Simulation summary

HfBe₆B₆ in R3̄m
functional: r²SCAN
mass per unit volume: 4.07 g/cm^3
cohesive energy (E_coh): 4.84 eV per atom
density of states at the Fermi level: 0.18 per eV per atom

Bi₃O₂S₂Cl in I4mm
functional: r2SCAN+D4
mass per unit volume: 7.52 g/cm^3
E_hull (compound itself excluded from the hull): -3 meV/atom

Cs₄Hg₂Pb₉ in I4mm
functional: r²SCAN
mass per unit volume: 7.02 g/cm^3
E_hull (compound itself excluded from the hull): 44 meV/atom
cohesive energy (E_coh): 2.18 eV per atom

K₂LuF₅ in Cmcm
functional: r2SCAN+rVV10
mass per unit volume: 4.45 g/cm^3
E_hull (compound itself excluded from the hull): 28 meV/atom
cohesive energy (E_coh): 5.11 eV per atom

ScNiSi₂ in Cmcm
functional: r²SCAN
mass per unit volume: 4.51 g/cm^3
E_hull (compound itself excluded from the hull): -11 meV/atom
cohesive energy (E_coh): 5.28 eV per atom
density of states at the Fermi level: 0.36 per eV per atom

LiMgPt in P6̄m2
functional: r²SCAN
mass per unit volume: 8.54 g/cm^3
cohesive energy (E_coh): 3.59 eV per atom
density of states at the Fermi level: 0.306 per eV per atom

Be3Al2C3 in P63mc
functional: GGA-PBE
mass per unit volume: 2.72 g/cm^3
cohesive energy (E_coh): 5.32 eV per atom

ordered Ba₀.₅Sr₀.₅ in P4/mmm
functional: r²SCAN
mass per unit volume: 3.014 g/cm^3
average distance from each atom to its closest neighbor: 4.434 Å
mean nearest-neighbour (NN) distance of strontium for a coordination number of 12: 4.442 Å
mean nearest-neighbour (NN) distance of barium for a coordination number of 12: 4.442 Å

Sc₆Ta₃N₇ in P3̄m1, without spin polarization
functional: r²SCAN
mass per unit volume: 7.78 g/cm^3
cohesive energy (E_coh): 6.86 eV per atom
density of states at the Fermi level: 0.239 per eV per atom

GdOs2B2 in Fddd
functional: GGA-PBE
mass per unit volume: 12.50 g/cm^3
E_hull (compound itself excluded from the hull): -36 meV/atom
cohesive energy (E_coh): 7.05 eV per atom
density of states at the Fermi level: 0.31 per eV per atom

Na₃AgHf₂O₆ in C2/m
functional: r²SCAN
mass per unit volume: 6.93 g/cm^3
E_hull (compound itself excluded from the hull): 39 meV/atom
cohesive energy (E_coh): 5.58 eV per atom

K₂W₃O₉ in P4/mmm
functional: r²SCAN
mass per unit volume: 7.31 g/cm^3
cohesive energy (E_coh): 6.00 eV per atom
density of states at the Fermi level: 0.16 per eV per atom

LiSrAlP2 in I-4m2
functional: r²SCAN
mass per unit volume: 3.08 g/cm^3
E_hull (compound itself excluded from the hull): 78 meV/atom
cohesive energy (E_coh): 3.77 eV per atom

ordered Na₀.₅Li₂.₅Sn in P4/mmm
functional: r²SCAN
mass per unit volume: 3.20 g/cm^3
E_hull (compound itself excluded from the hull): 28 meV/atom
cohesive energy (E_coh): 2.31 eV per atom
density of states at the Fermi level: 0.38 per eV per atom

WReB₂ in Amm2
functional: r²SCAN
mass per unit volume: 16.00 g/cm^3
cohesive energy (E_coh): 7.19 eV per atom
density of states at the Fermi level: 0.39 per eV per atom

CsAgCd₃Te₄ in Cm, without spin polarization
functional: r2SCAN+rVV10
mass per unit volume: 5.67 g/cm^3
cohesive energy (E_coh): 2.57 eV per atom

HfMoC in R3m
functional: GGA-PBEsol
mass per unit volume: 11.41 g/cm^3
average distance from each atom to its closest neighbor: 2.150 Å
unit-cell edge length a: 3.143 Å
lattice constant c: 14.62 Å
⟨d⟩ from the Mo site to its 3 NNs: 2.100 Å

K₂NaInP₂ in Ibam
functional: vdW-DF3-opt2
mass per unit volume: 2.87 g/cm^3
E_hull (compound itself excluded from the hull): 7 meV/atom
observed: K2NaInP2 (phase not stated): density 2.813 g/cm³ (orthorhombic, X-ray density)

Ni₃InPbS₂ in R3̄m
functional: r²SCAN
mass per unit volume: 7.92 g/cm^3
E_hull (compound itself excluded from the hull): 9 meV/atom
cohesive energy (E_coh): 4.01 eV per atom
density of states at the Fermi level: 0.47 per eV per atom

Cd(SeCN)₂ in P2₁/c
functional: r²SCAN
mass per unit volume: 3.59 g/cm^3
E_hull (compound itself excluded from the hull): 413 meV/atom
cohesive energy (E_coh): 4.23 eV per atom

BaGe₇P₁₂ in R3̄
functional: r²SCAN
mass per unit volume: 3.87 g/cm^3
E_hull (compound itself excluded from the hull): -25 meV/atom
cohesive energy (E_coh): 3.71 eV per atom

NaLaSe₂ in Fd3̄m
functional: GGA-PBE
mass per unit volume: 4.56 g/cm^3
E_hull (compound itself excluded from the hull): -74 meV/atom
cohesive energy (E_coh): 4.39 eV per atom

Co₇Si₃ in R3̄m
functional: r²SCAN
mass per unit volume: 7.79 g/cm^3
E_hull (compound itself excluded from the hull): 14 meV/atom
cohesive energy (E_coh): 4.98 eV per atom
density of states at the Fermi level: 0.62 per eV per atom

PbSn₂As₃ in C2/m
functional: r2SCAN+rVV10
mass per unit volume: 6.54 g/cm^3
E_hull (compound itself excluded from the hull): 81 meV/atom
cohesive energy (E_coh): 3.22 eV per atom
density of states at the Fermi level: 0.06 per eV per atom

V2O3(OH) in P21
functional: r2SCAN+U+rVV10
mass per unit volume: 4.50 g/cm^3
E_hull (compound itself excluded from the hull): 14 meV/atom

Na₂Pt in I4/mcm
functional: r²SCAN
mass per unit volume: 5.82 g/cm^3
E_hull (compound itself excluded from the hull): 9 meV/atom
density of states at the Fermi level: 0.33 per eV per atom

Rb₂TeSe₄ in Cmcm
functional: r2SCAN+rVV10
mass per unit volume: 4.59 g/cm^3
E_hull (compound itself excluded from the hull): -27 meV/atom
cohesive energy (E_coh): 2.89 eV per atom

Na₂SnSe₃ in C2/m
functional: r²SCAN
mass per unit volume: 4.53 g/cm^3
E_hull (compound itself excluded from the hull): -13 meV/atom
cohesive energy (E_coh): 3.11 eV per atom
observed: Na2SnSe3 (monoclinic): density 3.92 g/cm³ (experimental density)

CaPd₃Ge₂ in P6/mmm
functional: r²SCAN
mass per unit volume: 7.72 g/cm^3
cohesive energy (E_coh): 4.35 eV per atom
density of states at the Fermi level: 0.43 per eV per atom

LaC₆ in P6/mmm
functional: r²SCAN
mass per unit volume: 4.45 g/cm^3
cohesive energy (E_coh): 7.23 eV per atom
density of states at the Fermi level: 0.236 per eV per atom

Na₄CuFe₃O₈ in R3̄m
functional: r2SCAN+U
mass per unit volume: 4.47 g/cm^3
E_hull (compound itself excluded from the hull): 17 meV/atom

Na₂Be₅P₄ in P4̄m2
functional: r²SCAN
mass per unit volume: 2.24 g/cm^3
cohesive energy (E_coh): 3.60 eV per atom